Simulation summary

According to r²SCAN+U, a neutral missing Si atom (v<sub>Si</sub>) in langasite-type Sr<sub>3</sub>Fe<sub>3</sub>NbSi<sub>2</sub>O<sub>14</sub> (Si-rich) has a change in net magnetisation of 0.0 μ_B.

According to r²SCAN, a neutral missing Te atom (v<sub>Te</sub>) in Bi<sub>6</sub>TeO<sub>12</sub> (R-3) (Te-rich) has a change in net magnetisation of 0.0 μ_B.

According to r²SCAN, a neutral Si vacancy in Ca3Al3SbSi2O14 (P321) (Si-rich) has a change in net magnetisation of 0.0 μ_B.

According to r²SCAN+U, a neutral missing Mn atom (v<sub>Mn</sub>) in MnF<sub>4</sub> (I4<sub>1</sub>/a) (Mn-rich) has a change in net magnetisation of 2.9 μ_B.